We ran r2SCAN+U on LiCuMnTeO$_6$ [P1] and found that its volume of the conventional unit cell (Z = 1) is 107.5 Å³ and its volume per atom is 10.75 Å³. When Fe$_2$Co [Cmcm] is calculated with DFT (r2SCAN), the volume of the conventional unit cell (Z = 4) is 137.9 Å³ and the volume per atom is 11.49 Å³. When Zn$_7$MgSe$_7$Te [P3m1] is calculated with DFT (r2SCAN), the volume of the conventional unit cell is 381.8 Å³ and the number of formula units Z is 1. We ran MACE-MPA-0 (machine-learned potential) on Pb$_4$Cd$_2$S$_3$Se$_3$ [C2/m] and found that its volume of the conventional unit cell is 635.6 Å³ and its number of atoms in the cell is 24.